First-principles data

## Ti₄NiGa₃ in Pmm2
r2SCAN results
net magnetization: 0.11 T
spin polarisation P(E_F): 17 %

## Ba₂PtPuO₆ in C2/m
r2SCAN+U results
net magnetization: 0.14 T
spin polarisation P(E_F): 100 %

## Ti₅Ge₂Si₂ in Cmce
r2SCAN results
net magnetization: 0.071 T
spin polarisation P(E_F): -9 %

## Sr4V3O10 in I4/mmm
r2SCAN results
net magnetization: 0.17 T
spin polarisation P(E_F): 97 %

## V₂Co₉Pd in P4/mmm
r2SCAN results
net magnetization: 0.89 T
spin polarisation P(E_F): -80 %

## K₄PuF₁₀ in I4/m
r2SCAN results
net magnetization: 0.032 T
spin polarisation P(E_F): -18 %

## Sr₆Cr₂RuO₁₂ in P-1
r2SCAN+U results
net magnetization: 0.084 T

## Pd₆PtAu in C2/m
r2SCAN results
net magnetization: 0.25 T
spin polarisation P(E_F): -63 %

## Sr₂GaMoO₆ in P2₁/c
r2SCAN+U results
net magnetization: 0.096 T

## Ce₃NpO₈ in R-3m
r2SCAN results
net magnetization: 0.22 T